DFT results

Task: estimate the DFT (r2SCAN) result for Mg2Pt2Sc in Pmmn, no. 59.
Answer: 3d-projected local density of states at the Fermi level per eV per scandium atom 0.65 and 5d-projected local density of states at the Fermi level per eV per platinum atom 0.16

Q: What does DFT (r2SCAN) give for CoCrZr in Amm2, no. 38?
A: The 4d-projected local density of states at the Fermi level per eV per zirconium atom is 0.70, the 3d-projected local density of states at the Fermi level per eV per chromium atom is 0.73 and the 3d-projected local density of states at the Fermi level per eV per cobalt atom is 0.70.

Q: What does DFT (r2SCAN) give for DyMn2 in Cmcm, no. 63?
A: The 5d-projected local density of states at the Fermi level per eV per dysprosium atom is 0.84 and the 3d-projected local density of states at the Fermi level per eV per manganese atom is 0.50.

Task: estimate the DFT (r2SCAN) result for Nb5Sb4 in I4/m, no. 87.
Answer: 4d-projected local density of states at the Fermi level per eV per niobium atom 0.68, 5s-projected local density of states at the Fermi level per eV per antimony atom 0.015 and 5p-projected local density of states at the Fermi level per eV per antimony atom 0.12

Q: What does DFT (r2SCAN) give for Hf4NbSn3 in I4/mcm, no. 140?
A: The 5d-projected local density of states at the Fermi level per eV per hafnium atom is 0.84, the 4d-projected local density of states at the Fermi level per eV per niobium atom is 1.20, the 5s-projected local density of states at the Fermi level per eV per tin atom is 0.012 and the 5p-projected local density of states at the Fermi level per eV per tin atom is 0.13.

Task: estimate the r2SCAN+rVV10 result for F3HgIn3 in P21/m, no. 11.
Answer: 5d-projected local density of states at the Fermi level per eV per mercury atom 0.008, 5s-projected local density of states at the Fermi level per eV per indium atom 0.11, 5p-projected local density of states at the Fermi level per eV per indium atom 0.37 and 2p-projected local density of states at the Fermi level per eV per fluorine atom 0.048

Q: What does DFT (r2SCAN) give for L21 Au2InSm?
A: The 5d-projected local density of states at the Fermi level per eV per samarium atom is 0.63, the 5d-projected local density of states at the Fermi level per eV per gold atom is 0.080, the 5s-projected local density of states at the Fermi level per eV per indium atom is 0.029 and the 5p-projected local density of states at the Fermi level per eV per indium atom is 0.47.

Q: What does DFT (r2SCAN) give for Ag5Al5BaSr in Amm2, no. 38?
A: The 5d-projected local density of states at the Fermi level per eV per barium atom is 0.62, the 4d-projected local density of states at the Fermi level per eV per strontium atom is 0.57, the 4d-projected local density of states at the Fermi level per eV per silver atom is 0.046 and the 3p-projected local density of states at the Fermi level per eV per aluminum atom is 0.36.

Q: What does DFT (r2SCAN) give for La2Ni3P4Rh in P-4m2, no. 115?
A: The 5d-projected local density of states at the Fermi level per eV per lanthanum atom is 0.23, the 4f-projected local density of states at the Fermi level per eV per lanthanum atom is 0.061, the 3d-projected local density of states at the Fermi level per eV per nickel atom is 0.39, the 4d-projected local density of states at the Fermi level per eV per rhodium atom is 0.56 and the 3p-projected local density of states at the Fermi level per eV per phosphorus atom is 0.19.

Task: estimate the DFT (r2SCAN) result for Ba8RhCuAu2 in P2/m.
Answer: 5d-projected local density of states at the Fermi level per eV per barium atom 0.60, 4d-projected local density of states at the Fermi level per eV per rhodium atom 0.11, 3d-projected local density of states at the Fermi level per eV per copper atom 0.018 and 5d-projected local density of states at the Fermi level per eV per gold atom 0.020

Task: estimate the r2SCAN+rVV10 result for AsBi2P in R3m, no. 160.
Answer: 6s-projected local density of states at the Fermi level per eV per bismuth atom 0.021, 6p-projected local density of states at the Fermi level per eV per bismuth atom 0.056, 4s-projected local density of states at the Fermi level per eV per arsenic atom 0.015, 4p-projected local density of states at the Fermi level per eV per arsenic atom 0.099 and 3p-projected local density of states at the Fermi level per eV per phosphorus atom 0.12

Q: What does DFT (r2SCAN) give for CoCu2In2PdZr2 in P-4m2, no. 115?
A: The 4d-projected local density of states at the Fermi level per eV per zirconium atom is 0.60, the 3d-projected local density of states at the Fermi level per eV per cobalt atom is 0.39, the 4d-projected local density of states at the Fermi level per eV per palladium atom is 0.089, the 3d-projected local density of states at the Fermi level per eV per copper atom is 0.12, the 5s-projected local density of states at the Fermi level per eV per indium atom is 0.010 and the 5p-projected local density of states at the Fermi level per eV per indium atom is 0.20.